{"formula": "paraelectric BaAl2O4", "xc": "DFT-r2SCAN", "unit-cell edge length a [Å]": 5.204, "unit cell dimension c [Å]": 8.894, "crystallographic density D_x [g cm⁻³]": 4.065, "mean nearest-neighbor separation [Å]": 1.910, "mean interatomic distance between aluminum and its 4 nearest neighbouring atoms [Å]": 1.749, "lab value": "a = 5.221, c = 8.79 Å (hexagonal P6_322); BaAl2O4 (P63): density = 3.99 g/cm³"}
{"formula": "Nb2Co2GaBi", "sg": "I-42d, No. 122", "xc": "DFT-r2SCAN", "Nb-projected mean phonon frequency [cm^-1]": 188, "Co-projected mean phonon frequency [cm^-1]": 232, "Ga-projected mean phonon frequency [cm^-1]": 180, "Bi-projected mean phonon frequency [cm^-1]": 125}
{"formula": "Y4SnSbSe2", "sg": "P2/m, No. 10", "xc": "r2SCAN+rVV10", "computed bandgap [eV]": 0.00}
{"formula": "Ba(NH3)(BH4)2", "sg": "Pnma, No. 62", "xc": "DFT-r2SCAN", "static k value": 6.0}
{"formula": "Ti4TaIr5", "sg": "P4/mmm, No. 123", "xc": "DFT-r2SCAN", "C11 [GPa]": 439, "C12 [GPa]": 132, "C13 [GPa]": 192, "C33 [GPa]": 394, "C44 [GPa]": 91.8, "C66 [GPa]": 67.8}
{"formula": "Fr2AgCoF6", "sg": "Immm, No. 71", "xc": "r2SCAN+U", "EFG tensor eigenvalue V_zz for Fr [×10²¹ V/m²]": -2.47, "Fr-site field-gradient asymmetry parameter": 0.98, "EFG tensor eigenvalue V_zz for Ag [×10²¹ V/m²]": -4.28, "Ag-site field-gradient asymmetry parameter": 0.18, "EFG tensor eigenvalue V_zz for Co [×10²¹ V/m²]": 21.9, "Co-site field-gradient asymmetry parameter": 0.18}
{"formula": "RbI3", "sg": "Pnma", "case": "at 300 K", "xc": "r2SCAN+rVV10", "third- to second-order force ratio F_3/F_2 in percent at classical thermal displacements": 28, "percent of heat-carrying phonon scattering due to four-phonon processes": 14, "percent of lattice heat conduction due to interband phonon tunneling": 33}
{"formula": "C18H12Br2O2", "sg": "P21, No. 4", "xc": "r2SCAN+rVV10", "electron effective mass [m_e]": 3.30}
{"formula": "V2O3", "sg": "C2/c", "xc": "PBEsol+U", "ε_∞": 8.70, "ionic part of the relative permittivity": 8.52, "index of refraction": 2.95, "optical birefringence": 0.478, "normal-incidence reflectivity from ε_∞": 0.244, "electronic dipole polarizability [Å³ per formula unit]": 8.62}
{"formula": "Mg2GaPN4", "sg": "Pmn21, No. 31", "case": "N-site vacancy, site 4b at 0.22 0.81 0.09", "xc": "r2SCAN with HSE06 band edges", "remark": "further charges may be stable", "E_ZPL (hole capture, initial charge 0) [eV]": 2.33, "structural relaxation energy after a defect of charge 0 captures a hole [eV]": 0.67, "mean phonon energy of the q → q + 1 hole-capture transition with q = 0 [meV]": 68, "lower limit of the Huang-Rhys parameter for hole capture at q = 0": 9.7, "classical activation energy for non-radiative capture of a hole by the defect with charge 0 [eV]": 1.05, "E_em (radiative h⁺ capture, initial charge 0) [eV]": 1.67}
{"formula": "Cs3In3(PO4)4", "sg": "C2/c, No. 15", "xc": "DFT-r2SCAN", "effective electron mass at 16° to the ab-plane normal [m_e]": 0.47, "m_e* (16° from [100]) [m_e]": 0.52, "electron mass parallel to the b-axis [m_e]": 0.58}
{"formula": "ZrTi3Pd12", "sg": "P4/mmm, No. 123", "xc": "DFT-r2SCAN", "Drude plasma energy ħΩ_p [eV]": 2.28, "root-mean-square Fermi velocity [×10⁵ m/s]": 3.11, "figure of merit ρ_0λ [×10⁻¹⁶ Ω m²]": 37.3, "ħω_p,min [eV]": 1.93, "maximum plasma energy ħω_p [eV]": 2.44, "resistivity scaling figure of merit ρλ for the best axis [×10⁻¹⁶ Ω m²]": 33.1}
{"formula": "PmCoH6", "sg": "R-3m, No. 166", "xc": "DFT-r2SCAN", "Co–H nearest-neighbor distance [Å]": 1.51, "Pm–H nearest-neighbor distance [Å]": 2.44}
{"formula": "Ba2Mg2Sb3", "sg": "C2/m, No. 12", "xc": "r2SCAN + SOC", "remark": "The undoped crystal's own electrons and holes change the coefficient by 10 μV/K or more up to 10¹⁸ per cm³ at 600 K and up to 10¹⁹ at 900 K, and the second set's often at heavier doping and lower temperature too. Those values hang on the gap, and on giving electrons and holes the same relaxation time. r2SCAN usually makes a gap too narrow. HSE06 gives these bands a gap of 0.68 eV", "600 K thermoelectric power (TEP) without doping [μV K⁻¹]": 26, "900 K thermoelectric power (TEP) without doping [μV K⁻¹]": 45}
{"formula": "RaHfO3", "sg": "Pm-3m, No. 221", "xc": "r2SCAN+D3(BJ)-ATM", "static k value": 33.7}
{"formula": "Bi2O2IBr", "sg": "P4mm, No. 99", "xc": "r2SCAN+rVV10", "energy above hull (E_hull) [meV per atom]": 4, "cohesion energy [eV per atom]": 3.48, "crystallographic density D_x [g cm⁻³]": 7.99, "energy of formation including the spin-orbit interaction [eV per atom]": -1.036}
{"formula": "In2PN", "sg": "P-4m2", "xc": "DFT (LDA)", "remark": "doubtful: it includes the strain energy of another functional's geometry", "alloy formation enthalpy from the F-43m parent compounds InP and InN [meV per atom]": 149.5}
{"formula": "Mg2HgZn2S5", "sg": "R3m, No. 160", "xc": "DFT-HSE06", "frequency of the lowest Γ-point optical mode (negative values denote imaginary frequencies) [cm^-1]": 28.54}
{"formula": "Li4Cr2(HPO4)3(PO4)", "sg": "P1, No. 1", "xc": "r2SCAN+U", "depth of the other spin channel's band edge below the valence band maximum [eV]": 3.34, "spin splitting between the conduction band edges [eV]": 0.91}
{"formula": "CaH2P2O7", "sg": "C2/c, No. 15", "case": "C at the O position, site 4e at 0 0.53 0.25", "xc": "DFT-HSE06", "remark": "further charges may be stable", "ε(+4/+2) − E_v [eV]": 1.69, "E_c − ε(+4/+2) [eV]": 6.01, "ε(+2/0) − E_v [eV]": 3.07, "E_c − ε(+2/0) [eV]": 4.63, "ε(0/−1) − E_v [eV]": 3.24, "E_c − ε(0/−1) [eV]": 4.46}
{"formula": "LaIr6Ge3Si", "sg": "P-6m2, No. 187", "xc": "DFT-r2SCAN", "ΔH_f [eV per atom]": -0.67}
{"formula": "orthorhombic Sr2Nb2O7(010) with an orthorhombic Ag2SeO4(011) overlayer", "xc": "r2SCAN+rVV10", "interfacial work of separation [J/m2]": 0.908, "shortest nearest-neighbour distance across the interface [Å]": 2.15, "dipole-induced potential shift at the interface [eV]": 0.261}
{"formula": "orthorhombic SnWO4(100) with an orthorhombic SrCO3(001) overlayer", "xc": "r2SCAN+rVV10", "interfacial work of separation [J/m2]": 0.57, "shortest nearest-neighbour distance across the interface [Å]": 2.25, "dipole-induced potential shift at the interface [eV]": -2.19}
{"formula": "Co4CuSe8", "sg": "F-43m, No. 216", "xc": "DFT-r2SCAN", "unit-cell edge length a [Å]": 9.879, "crystallographic density D_x [g cm⁻³]": 6.414, "mean nearest-neighbor separation [Å]": 2.342, "minimum atomic pair distance r_min [Å]": 2.335}